{"compound": "Cu2ZrSn", "space_group": "P63/mmc", "method": "DFT (r2SCAN)", "first-neighbor distance r(Cu–Cu) [Å]": 2.48, "closest Cu–Sn contact distance [Å]": 2.63, "closest Cu–Zr contact distance [Å]": 2.77}
{"compound": "La2Au3InGe4", "space_group": "P-4m2", "method": "DFT (r2SCAN)", "closest Au–Ge contact distance [Å]": 2.49, "closest In–Ge contact distance [Å]": 2.73, "closest La–Ge contact distance [Å]": 3.39}
{"compound": "Cs3LaY2Se6", "space_group": "C2/m", "method": "r2SCAN+rVV10", "closest Y–Se contact distance [Å]": 2.90, "closest La–Se contact distance [Å]": 3.01, "closest Cs–Se contact distance [Å]": 3.53}
{"compound": "Cs2LiNiI6", "space_group": "P-3m1", "method": "r2SCAN+U+rVV10", "closest Ni–I contact distance [Å]": 2.75, "closest Li–I contact distance [Å]": 2.91, "closest Cs–I contact distance [Å]": 3.94}